First-principles data

formula, symmetry, theory, remark, result
Sr3FeTa2O9, C2, DFT (r2SCAN), another spin order may be lower, total magnetic moment 4.00 μB/formula unit
Sr2Mg3Se5, P2/m, r²SCAN+rVV10, -, magnetic moment 0.00 μB per formula unit
Co5Ni5Pt2, C2/m, DFT (r2SCAN), -, total magnetic moment 13.98 μB/formula unit
Rb3Pu3TaSe8, R-3m, r²SCAN+rVV10, -, magnetic moment per formula unit 16.00 μB
GdLaO2, C2/m, AM05+U, another spin order may be lower, net magnetic moment 7.03 μB/formula unit
Sr3LaMg4, P4/mmm, DFT (r2SCAN), -, magnetic moment 0.43 μB per formula unit
Hf4N3, R-3m, DFT (r2SCAN), -, net magnetic moment per formula unit 0.00 μB
scandium pyrogermanate, P21/m, r²SCAN+rVV10, -, magnetic moment 0.00 μB per formula unit
AuCu3-type PuAl3, -, HISS, not the ground state, total magnetic moment per formula unit 4.92 μB
CaAgCoF6, C2/c, r²SCAN+U, the magnetic order is undecided, total magnetic moment 0.00 μB per formula unit
U2Al3Si, R-3m, DFT (r2SCAN), -, net magnetic moment 0.00 μB/formula unit
Ni3In2Se2, R-3m, DFT (r2SCAN), the magnetic order is undecided, magnetic moment per formula unit 0.25 μB
Ag2Al2Te3S, C2, r²SCAN+rVV10, -, magnetic moment 0.00 μB per formula unit
SrNi12, I4/mmm, DFT (r2SCAN), -, total spin moment 7.91 μB per formula unit
V25O32, P1, r²SCAN+U, -, net magnetic moment 0.00 μB/formula unit
NaSr3SbO6, C2, DFT (r2SCAN), -, net moment per formula unit 0.00 μB